With r2SCAN, we obtain for MgAg2In (space group Fm-3m) a nearest-neighbour Ag–In distance of 2.90 angstrom and a nearest-neighbour Mg–Ag distance of 2.90 angstrom.

Calculations on SiS2 (space group Ibam, #72) with evGW0 yield a calculated bandgap of 6.03 eV.

With HSE06, we obtain for ordered ZnSe0.875S0.125 (space group P-42m, #111) a magnetic moment of 0.00 Bohr magnetons per atom.

With r²SCAN+rVV10, we obtain for tetragonal indium(001) on top of cubic YPt2(111), lattice match 3 a work of separation W_sep of 2.25 J/m^2, a minimum distance across the interface d_min of 2.67 angstrom and a Φ(In) − Φ(YPt2) of -0.883 eV.

Calculations on Mg2NiRhGe2 (space group Ibam, #72) with r2SCAN yield a position of the reflectivity dip of 420 nm and a R at the reflectance dip of 35 %.

With r²SCAN with HSE06 band edges, we obtain for P on S's site in Al2S3 (space group I41/amd) (site 16h at 0 0.02 0.41) (remark: further charges may be stable) a zero-phonon line for electron capture in charge state 0 of 1.91 eV, a lattice reorganization energy λ (e⁻ capture, initial q = 0) of 0.72 eV, a mean phonon energy ħω for electron capture at q = 0 of 40 meV, a lower-bound estimate of the Huang–Rhys parameter S for electron trapping in charge state 0 of 17.9, a classical nonradiative multiphonon (NMP) barrier for electron capture in charge state 0 of 0.49 eV and a luminescence band maximum for radiative capture of an electron by the defect with charge 0 of 1.19 eV.

With r²SCAN+rVV10, we obtain for the (11-20) surface plane of LaN (space group R3m, #160) an E_surf of 1.14 J/m^2.

With r2SCAN, we obtain for Hf2TiNiPd3As4 (space group Pm, #6) a magnitude of e²qQ/h at the Ni site of 13.9 MHz and a position of the highest-frequency peak in the nickel NQR spectrum of 6.97 MHz.

With r2SCAN, we obtain for Ba3RuN3 (space group Cmcm, #63) a Vzz(Ru) of -4.11 ×10²¹ V/m², an EFG asymmetry (Ru) of 0.40, a magnitude of e²qQ/h at the Ru site of 45.7 MHz and a position of the highest-frequency peak in the ruthenium NQR spectrum of 13.3 MHz.

With r²SCAN, from the optical spectrum, we obtain for Na3IrB (space group P4/nmm, #129) a Drude plasma frequency of 4.64 eV.

Calculations on FrKAg2Te2 (space group P-3m1, #164) with HSE06 yield an electron effective mass of 0.13 mₑ.

Calculations on RbAgPtS3 (space group P21/m, #11) with r2SCAN yield a calculated bandgap of 0.26 eV.

Calculations on the (001) surface of ZrNbSn (space group I4/mmm) (15.4 Å film) with r2SCAN yield an E_surf of 1.29 J/m^2.

With BEEF-vdW, we obtain for Na2Li2HfO4 (space group C2/m) a calculated bandgap of 3.43 eV.

Calculations on a fluorine dopant on an oxygen site in ZnC6H2O4N2·2H2O (space group P-1, #2) (Wyckoff 2i, x = 0.44, y = 0.29, z = 0.13, at equilibrium with the decomposition phases) with r²SCAN+rVV10 with HSE06 band edges (remark: further charges may be stable) yield a formation energy (EF = Eg/2) of -0.17 eV.

Calculations on GeVTe6 (space group C2/m, #12) with r²SCAN+rVV10 yield an electron effective mass of 0.48 mₑ.